hybrid DFT (HSE06) run on MgB2C2 [Cmce] finished: total spin moment per formula unit = 0.00 μB
DFT (r2SCAN) run on ScPt2Si [Cmcm] finished: total spin moment per formula unit = 0.00 μB
DFT (r2SCAN) run on Nb2SnC MAX phase [P63/mmc] finished: total spin moment per formula unit = 0.00 μB
r²SCANh run on gamma-CuBr finished: total spin moment per formula unit = 0.00 μB
DFT (r2SCAN) run on TaB2PO8 [R3] finished: total spin moment per formula unit = 0.00 μB
r²SCAN+rVV10 run on FeGa2S5 [Pnnm] finished: total spin moment per formula unit = 0.00 μB
DFT (r2SCAN) run on MgMn7O8 [Cm] (remark: another spin order may be lower) finished: total spin moment per formula unit = 5.01 μB
r²SCAN+rVV10 run on TlBi [Pm-3m] finished: total spin moment per formula unit = 0.00 μB